Computed values

[r²SCAN] Sr2CuTaS5 [Cmc21, #36]: energy above hull = 69 meV/atom, cohesive energy = 4.90 eV/atom, states at Fermi level = 0.09 per eV per atom, unenhanced Sommerfeld coefficient = 1.89 mJ/(mol K²), density = 4.92 g/cm³, formation energy with spin-orbit coupling = -1.543 eV/atom
[r²SCAN] YScPt4Si2 [Amm2, #38]: energy above hull = 26 meV/atom, cohesive energy = 6.23 eV/atom, states at Fermi level = 0.26 per eV per atom, unenhanced Sommerfeld coefficient = 4.96 mJ/(mol K²), density = 12.13 g/cm³, formation energy with spin-orbit coupling = -1.183 eV/atom
[r²SCAN] HfZrNiSi2 [C2/m]: energy above hull = 6 meV/atom, cohesive energy = 6.14 eV/atom, states at Fermi level = 0.60 per eV per atom, unenhanced Sommerfeld coefficient = 7.00 mJ/(mol K²), density = 8.12 g/cm³, formation energy with spin-orbit coupling = -0.933 eV/atom
[r²SCAN, harmonic] BaAgO2 [P4/mmm, #123]: ratio of the lowest phonon gap's upper edge to its lower (1 if there is no gap) by r2SCAN = 1, zero-point energy by r2SCAN = 37.9 meV per atom, vibrational entropy at 298 K by r2SCAN = 123.2 J/(mol K)